Computed values

## PbTe₃ (space group No. 229)
r2SCAN+rVV10 results
cell volume V: 265.4 Å³
number of atoms in the cell: 8

## Sr₃VO₅ (space group No. 12)
r2SCAN+U results
cell volume V (18 atoms): 258.1 Å³
volume per atom: 14.34 Å³

## MgIn₂Te₂Se₂ (space group No. 5)
r2SCAN results
volume of the unit cell (Z = 2): 456.5 Å³

## Ti₃Rh₄Cu (space group No. 123)
r2SCAN results
cell volume V: 113.0 Å³
number of atoms in the cell: 8

## ZrRh (space group No. 62)
rMS-RPBEl results
unit-cell volume (8 atoms): 144.8 Å³

## CsRbGe₂Br₆ (space group No. 146)
r2SCAN results
volume of the conventional unit cell (hexagonal axes): 1094 Å³
number of formula units Z: 3

## Ni₃CoO₆ (space group No. 146)
r2SCAN+U results
unit cell volume (hexagonal axes, 30 atoms): 269.4 Å³

## Cs₇Fe₂Cl₁₁ (space group No. 12)
r2SCAN+U+rVV10 results
unit cell volume (40 atoms): 1261 Å³

## Y₅ScNi₂Zn₄ (space group No. 12)
PET-OMAD-S (machine-learned potential) results
cell volume: 481.4 Å³
number of atoms in the cell: 24

## BaYb₄O₅ (space group No. 166)
r2SCAN results
cell volume V (hexagonal axes): 445.8 Å³
number of atoms in the cell: 30
volume per atom: 14.86 Å³

## Pb2SnZr3O9 (space group P4/mmm)
PBEsol results
unit cell volume (15 atoms): 212.3 Å³
volume per atom: 14.16 Å³

## Ca₂NH (space group No. 164)
HSE06 results
unit-cell volume (4 atoms): 65.31 Å³
volume per atom: 16.33 Å³